r2SCAN+rVV10 predicts that CaCl6GeSn (P4_2nm, No. 102) has a Ge–Cl nearest-neighbor distance of 2.63 Å, a Ca–Cl nearest-neighbor distance of 2.71 Å and a Sn–Cl nearest-neighbor distance of 2.82 Å.
DFT-r2SCAN predicts that Ca5Sr7 (Cmmm, No. 65) has a nearest-neighbour Ca–Ca distance of 3.88 Å, a Sr–Ca nearest-neighbor distance of 3.95 Å and a nearest-neighbour Sr–Sr distance of 4.12 Å.
DFT-r2SCAN predicts that AuPd9Te2 (P4/mmm, No. 123) has a Pd–Te nearest-neighbor distance of 2.74 Å, a nearest-neighbour Pd–Pd distance of 2.79 Å and a Pd–Au nearest-neighbor distance of 2.82 Å.
r2SCAN+U gives CoMg2O6W (P2_1/c, No. 14) a W–O nearest-neighbor distance of 1.90 Å, a Co–O nearest-neighbor distance of 1.99 Å and a Mg–O nearest-neighbor distance of 2.04 Å.